Calculated properties

compound & space group & theory & remark & net magnetic moment [μB per formula unit] \\
\hline
Sc2GaC & P63/mmc & r2SCAN meta-GGA & - & 0.00 \\
Li$_{4}$Mo$_{5}$O$_{10}$ (lithium molybdenum oxide) & P-1, no. 2 & r2SCAN+U & the magnetic order is undecided & 2.00 \\
Sc$_{3}$BC$_{2}$ & P4/mmm, no. 123 & r2SCAN meta-GGA & - & 0.00 \\
LiCl (lithium chloride) & P6$_{3}$mc, no. 186 & r2SCAN+rVV10 & - & 0.00 \\
Ti-Co-Al compound TiCo$_{3}$Al$_{2}$ & Cmmm, no. 65 & r2SCAN meta-GGA & - & 0.00 \\
Mn$_{3}$Fe$_{2}$SiO$_{8}$ & Imm2, no. 44 & r2SCAN+U & - & 5.00 \\
Ba-Zn-In compound BaZnIn & C2/m, no. 12 & r2SCAN meta-GGA & - & 0.00 \\
BaCoSO & P2$_{1}$/m, no. 11 & vdW-DF-C09 & - & 0.00 \\
Cu$_{3}$WSe$_{5}$ (copper tungsten selenide) & Cm, no. 8 & r2SCAN+rVV10 & - & 0.00 \\
Ba$_{2}$NbO$_{4}$ (barium niobium oxide) & I4/mmm, no. 139 & r2SCAN meta-GGA & - & 0.00 \\
LiLa$_{2}$TaO$_{6}$ (lithium lanthanum tantalum oxide) & P2$_{1}$/c, no. 14 & HSE06 hybrid DFT & - & 0.00 \\
SrCu$_{4}$As$_{2}$ (strontium copper arsenide) & R-3m, no. 166 & r2SCAN meta-GGA & - & 0.00 \\